Computed values

| Crystal | Symmetry | Theory | Remark | Result |
|---|---|---|---|---|
| monoclinic SnSbTe₃ | No. 11 | rVV10 | - | unit cell volume (Z = 2) 340.2 Å³ |
| Zn5GaAl2 | Immm | DFT (r2SCAN) | - | cell volume 253.8 Å³; number of formula units Z 2 |
| monoclinic Li₂AgBi₃Se₆ | No. 12 | DFT (r2SCAN) | - | unit cell volume 589.2 Å³; number of formula units Z 2 |
| hexagonal Sc₃Sn | No. 194 | r2SCAN+rVV10 | - | unit cell volume (Z = 2) 180.6 Å³; volume per atom 22.57 Å³ |
| orthorhombic HfZr₂Ir₃Sb₃ | No. 44 | r2SCAN+D4 | - | volume of the conventional unit cell (Z = 2) 375.8 Å³ |
| trigonal Ti₂N₂S | No. 164 | DFT (r2SCAN) | - | volume of the unit cell (Z = 1) 60.52 Å³; volume per atom 12.10 Å³ |
| LiIr | P-6m2 | DFT (r2SCAN) | - | volume of the conventional unit cell 26.50 Å³; number of atoms in the cell 2; volume per atom 13.25 Å³ |
| orthorhombic InGa₃PSb₃ | No. 25 | AM05 | - | conventional cell volume 222.7 Å³; number of formula units Z 1; volume per atom 27.83 Å³ |
| tetragonal HfZnBi | No. 139 | HISS+SOC | - | conventional cell volume (Z = 4) 269.5 Å³ |
| monoclinic LuGaO₃ | No. 12 | SevenNet-l3i5 (machine-learned potential) | - | unit-cell volume (20 atoms) 246.6 Å³; volume per atom 12.33 Å³ |
| tetragonal Ag₅ClF₄ | No. 87 | DFT (r2SCAN) | - | unit cell volume (20 atoms) 318.2 Å³ |
| hexagonal UW₃N₆ | No. 193 | DFT (r2SCAN) | - | volume of the unit cell 239.4 Å³; number of formula units Z 2 |
| monoclinic Cs₂PbCeSe₄ | No. 10 | r2SCAN+rVV10 | - | cell volume (8 atoms) 274.4 Å³ |
| monoclinic TaTiP₂ | No. 7 | DFT (r2SCAN) | - | conventional cell volume (Z = 2) 125.2 Å³ |
| triclinic ScIrS₃ | No. 2 | DFT (r2SCAN) | - | cell volume V 582.6 Å³; number of formula units Z 6; volume per atom 19.42 Å³ |
| laitakarite (Bi₄Se₃) | - | GFN1-xTB (tight binding) | doubtful: it relaxed to a cell whose proportions differ from the given one's by over 8% | unit cell volume (hexagonal axes) 576.3 Å³; number of atoms in the cell 21 |
| cubic Cd₆SnO₈ | No. 225 | DFT-PBEsol | - | unit cell volume 823.8 Å³; number of atoms in the cell 60; volume per atom 13.73 Å³ |
| tetragonal PtNi₃Ge₂ | No. 99 | DFT-PBEsol | - | unit-cell volume (6 atoms) 76.76 Å³ |
| tetragonal CsCuF₃ | No. 140 | DFT (r2SCAN) | - | cell volume 328.5 Å³; number of atoms in the cell 20 |
| orthorhombic Al₂In₂P₂AsSb | No. 25 | DFT (LDA) | - | conventional cell volume 198.8 Å³; number of formula units Z 1 |
| Ca2N2I | C2/c | DFT (r2SCAN) | - | volume of the unit cell (20 atoms) 402.1 Å³ |
| tetragonal Nb₈Au | No. 139 | DFT (r2SCAN) | - | unit cell volume 322.8 Å³; number of formula units Z 2; volume per atom 17.93 Å³ |
| 1T-zirconium diselenide | - | DFT (r2SCAN) | - | cell volume 80.64 Å³; number of atoms in the cell 3; volume per atom 26.88 Å³ |
| triclinic I₈BrCl₃ | No. 1 | HSE06+D3(BJ) | - | volume of the conventional unit cell (12 atoms) 443.1 Å³ |